Simulation summary

compound  space group  case  functional  remark  result
C24H22Na2O12P4  P-1  -  r2SCAN+rVV10  -  nearest-neighbour bond length d(H–O) 1.01 Å; nearest-neighbour bond length d(H–C) 1.08 Å; nearest-neighbour spacing d(C–C) 1.39 Å; nearest-neighbour bond length d(P–O) 1.49 Å; nearest-neighbour bond length d(Na–O) 2.25 Å
Ag₂SiO₃  P2₁2₁2₁  under uniaxial strain of +1.6% in the [010] direction  HSE06  -  calculated bandgap 2.11 eV
BaAgSeF  P4/nmm  V_Ba, at the chemical potential limit most favorable to the defect  r2SCAN with HSE06 band edges  further charges may be stable  E_f(q = -2, EF = E_VBM) 2.66 eV
Mg2Cd5Te7  R3m  +2.25% biaxial strain in the (0001) plane, other dimensions held  PBEsol  -  mh* (harmonic average over directions) 0.215 m_0; strain energy 8.894 meV per atom; average in-plane stress (tensile positive) 1.900 GPa
Cs2Pu2F7  Cmmm  -  r2SCAN+U  -  size of the spin moment per plutonium atom with spin-orbit interaction included 4.66 μ_B; total spin magnetization with SOC 10.71 μB per formula unit
InGa₆P₃As₄  R3m  Fe_Ga (site 1 of 6), sublattice concentration 1/18  r2SCAN+rVV10  -  total magnetization of the cell 5 μ_B; largest atomic spin magnetic moment 3.604 μ_B
V₃AlC₂(101̄1) surface  P6₃/mmc  terminated by Al (out of VAlC) over V, VC (out of VAlC), V, C, AlC (out of VAlC) and V and, on the other side, terminated by V (out of VAlC) over C, Al (out of VAlC), V, V, VC (out of VAlC) and C  r²SCAN  -  average surface energy of the two slab faces 2.39 J/m^2; half the trace of the mean surface stress tensor (tensile positive) 2.5 N/m
CoMn₂SiO₄  Cm  -  r2SCAN+U  -  maximum phonon frequency 943 cm^-1; highest zone-centre LO frequency 929 cm^-1; average phonon frequency 358 cm^-1; Debye temp. (from avg. phonon frequency) 687 K; widest gap in the phonon density of states 275 cm^-1; phonon zero-point energy EZP 66.6 meV per atom
Ni₂ZnSi  P4/mmm  -  r²SCAN  -  Vzz at the Ni nucleus -0.24 ×10²¹ V/m²; EFG asymmetry (Ni) 0.00; size of the Ni NMR quadrupolar coupling CQ 0.960 MHz; highest nuclear quadrupole resonance frequency of nickel 0.480 MHz; Vzz at the Zn nucleus -0.35 ×10²¹ V/m²; EFG asymmetry (Zn) 0.00
P-6m2 MoP(10-11) on I4/mcm Ba3TiS5(001)  -  -  r2SCAN+rVV10 with HSE06 band edges  this method failed a lab check: a barrier's change between two metals on one substrate  n-type Schottky barrier 0.57 eV; p-type Schottky barrier 1.64 eV
Cu₃Mo₄O₁₂  R3̄  -  r2SCAN+U  -  shear modulus 99.1 GPa; modulus of elasticity in tension 259 GPa; Poisson's ratio 0.31; crystal density 6.08 g/cm³; hydrostatic bulk modulus 222 GPa; universal anisotropy index A^U 0.69
Rb₂CoF₆  Fm3̄m  -  r2SCAN+U  without LO-TO splitting  top zone-centre optical mode 634 cm^-1
MgAgZn₂  I4/mmm  -  r²SCAN  -  mean atomic volume 16.0 A^3/atom
Mg(0001) on Hf-ended SrHfO3(010) (orthorhombic perovskite structure)  -  -  r2SCAN+rVV10 with HSE06 band edges  -  n-type Schottky barrier 1.48 eV
Sr3CaPtO6  R-3c  holes  r2SCAN + spin-orbit coupling  The holes are so heavy that they may hop rather than move in bands, which the calculation assumes  (S²σ/τ)_max at room temperature 5.6 ×10¹⁰ W/(m K² s); (S²σ/τ)_max at T = 600 K 4.6 ×10¹⁰ W/(m K² s); (S²σ/τ)_max at T = 900 K 3.9 ×10¹⁰ W/(m K² s)
CsCeSiS₄  Pnma  -  r2SCAN+rVV10  -  m(Ce) 0.99 μ_B
Cu₃Cr₄O₁₂  Im3̄  -  r2SCAN+U  -  density of states at the Fermi level 0.22 per eV per atom
NaIn₂VF₆  R3̄m  -  r2SCAN+U  -  average volume of sodium atoms by Bader partitioning 7.8 Å³; average volume of indium atoms by Bader partitioning 25.5 Å³; average volume of vanadium atoms by Bader partitioning 7.6 Å³; average volume of fluorine atoms by Bader partitioning 14.2 Å³
Bi2S3  R-3m  at 300 K  r2SCAN+rVV10  -  median speed of the phonons responsible for heat conduction along the easiest heat-flow direction 1.4 km/s; median lifetime of heat-carrying phonons along the direction of highest thermal conductivity 14 ps
Fe₁₁V₈O₃₀  P1̄  -  r2SCAN+U  -  energy relative to competing phases 37 meV per atom
MgNb₂Si₂  P4/mbm  -  r²SCAN  -  room-temperature resistivity 31.5 micro-ohm cm
Sr2Ca5Sn3N2  Cmmm  -  r²SCAN  -  interband contribution to ε2 at 0.5 eV 7.7; interband contribution to ε2 at 0.75 eV 6.1; interband contribution to ε2 at 1 eV 5.7; interband contribution to ε2 at 1.25 eV 7.5; interband contribution to ε2 at 1.5 eV 11; interband contribution to ε2 at 2 eV 9.0
Cu₂CdGeTe₂Se₂  C2  Se_Te, at the chemical potential limit most favorable to the defect  r2SCAN+rVV10 with HSE06 band edges  -  energy of defect formation with the Fermi level at the gap centre 0.01 eV
Mn₃FeNb₈O₂₄  P2  -  r2SCAN+U  -  VB1–VB2 splitting in the spin channel of the VBM 0.58 eV; energy distance to the opposite-spin VBM 0.65 eV
KMgBe2F8  P-1  -  r2SCAN shifted to the HSE06 gap  -  calculated onset energy in excess of the band gap Eg 0.13 eV; optical absorption edge at 10 μm⁻¹ (direct transitions only) 3.26 eV; α_direct at λ = 589 nm 0.00 per μm; ideal solar cell efficiency for a 0.5 μm thick absorber with direct absorption only 3.9 %
ScAlN₂(010) [wurtzite (10-10)]/monoclinic HfZrO₄(001) [ferroelectric hafnia (100)] junction  -  -  r2SCAN+rVV10  -  separation work 2.15 J/m^2; shortest distance across the interface 2.05 Å; interface dipole (ID) -2.19 eV
Mg₄GaBi₂  P1  -  r²SCAN  -  ⟨q_Bader⟩(Mg) 1.47 e; ⟨q_Bader⟩(Ga) -2.47 e; ⟨q_Bader⟩(Bi) -1.71 e
PbBi₃  R3̄m  -  r2SCAN+D4  -  formation energy 0.05 eV per atom
Na₂MgH₄  I4/mmm  -  r2SCAN+rVV10  -  shear modulus 26 GPa; modulus of elasticity in tension 62 GPa
CoPt2IrTe6  R3m  -  PBEsol  -  magnetic moment 0.00 Bohr magnetons per atom
cubic pyrochlore Y₂Ge₂O₇  -  Fe_Y  r2SCAN with HSE06 band edges  -  (2+/+) thermodynamic transition level above the valence band edge 0.67 eV; (2+/+) thermodynamic transition level below the conduction band edge 4.52 eV; (+/0) thermodynamic transition level below the conduction band edge 4.38 eV; (0/-) thermodynamic transition level above the valence band edge 3.28 eV; (0/-) thermodynamic transition level below the conduction band edge 1.91 eV
Ag6PdF12  R-3  -  HSE06  -  calculated band gap in one spin channel 2.30 eV